First-principles data

With PBEsol+DMFT, we obtain for Ni4TaP2 (No. 136) a max. long-lived d moment (PM state) of 0.068 Bohr magnetons, a largest unscreened (instantaneous) d-shell local moment of 0.984 Bohr magnetons and a quasiparticle mass renormalization of 1.228. With PBEsol+DMFT, we obtain for Pd7Si (No. 225) a max. long-lived d moment (PM state) of 0.069 Bohr magnetons, a largest unscreened (instantaneous) d-shell local moment of 0.712 Bohr magnetons and a quasiparticle mass renormalization of 1.130. With PBEsol+DMFT, we obtain for Al5CuAgRh (No. 156) a max. long-lived d moment (PM state) of 0.000 Bohr magnetons, a largest unscreened (instantaneous) d-shell local moment of 1.067 Bohr magnetons and a quasiparticle mass renormalization of 1.008. Calculations on Co3Al2 (P4/mmm) (+1.5% biaxial strain in the (001) plane, other dimensions held) with PBEsol+DMFT yield a max. long-lived d moment (PM state) of 1.591 Bohr magnetons and a largest unscreened (instantaneous) d-shell local moment of 1.876 Bohr magnetons. With PBEsol+DMFT, we obtain for CoPtNi2 (I-4m2) a max. long-lived d moment (PM state) of 1.432 Bohr magnetons, a largest unscreened (instantaneous) d-shell local moment of 1.837 Bohr magnetons and a quasiparticle mass renormalization of 2.801. With PBEsol+DMFT, we obtain for RhTa6Sb (No. 115) a max. long-lived d moment (PM state) of 0.043 Bohr magnetons, a largest unscreened (instantaneous) d-shell local moment of 1.303 Bohr magnetons and a quasiparticle mass renormalization of 1.011. With PBEsol+DMFT, we obtain for TaMn2Ga (Fm-3m) a max. long-lived d moment (PM state) of 1.334 Bohr magnetons and a largest unscreened (instantaneous) d-shell local moment of 2.354 Bohr magnetons. Calculations on Cr3N (No. 182) ((0001) plane strained biaxially by -1.5%) with PBEsol+DMFT yield a max. long-lived d moment (PM state) of 0.327 Bohr magnetons, a largest unscreened (instantaneous) d-shell local moment of 2.039 Bohr magnetons and a quasiparticle mass renormalization of 1.441. With PBEsol+DMFT, we obtain for NiPt2Fe (No. 123) ([110]–[001] shear strain: +6.75%) a max. long-lived d moment (PM state) of 2.817 Bohr magnetons and a largest unscreened (instantaneous) d-shell local moment of 2.980 Bohr magnetons. With PBEsol+DMFT, we obtain for Pt2W3Cr3 (No. 155) a max. long-lived d moment (PM state) of 0.739 Bohr magnetons, a largest unscreened (instantaneous) d-shell local moment of 2.116 Bohr magnetons and a quasiparticle mass renormalization of 1.572. With PBEsol+DMFT, we obtain for InTi2ScN (No. 123) a max. long-lived d moment (PM state) of 0.314 Bohr magnetons, a largest unscreened (instantaneous) d-shell local moment of 1.622 Bohr magnetons and a quasiparticle mass renormalization of 1.353. With PBEsol+DMFT, we obtain for MnP-type VS a max. long-lived d moment (PM state) of 0.445 Bohr magnetons, a largest unscreened (instantaneous) d-shell local moment of 1.901 Bohr magnetons and a quasiparticle mass renormalization of 1.539. With PBEsol+DMFT, we obtain for Ru substituting for Ir in Ir2CoGa4 (R-3m) (1 in 8) a max. long-lived d moment (PM state) of 0.345 Bohr magnetons and a largest unscreened (instantaneous) d-shell local moment of 1.436 Bohr magnetons. Calculations on Mo4GaTe4Se4 (F-43m) with PBEsol+DMFT yield a max. long-lived d moment (PM state) of 0.270 Bohr magnetons, a largest unscreened (instantaneous) d-shell local moment of 1.748 Bohr magnetons and a quasiparticle mass renormalization of 1.170. With PBEsol+DMFT, we obtain for A15 V3Ge ([001]–[110] shear strain: +2.4%) a max. long-lived d moment (PM state) of 0.321 Bohr magnetons, a largest unscreened (instantaneous) d-shell local moment of 1.889 Bohr magnetons and a quasiparticle mass renormalization of 1.328. With PBEsol+DMFT, we obtain for InPd3 (No. 25) (in the Pd3Ag lattice) a max. long-lived d moment (PM state) of 0.032 Bohr magnetons, a largest unscreened (instantaneous) d-shell local moment of 0.711 Bohr magnetons and a quasiparticle mass renormalization of 1.056.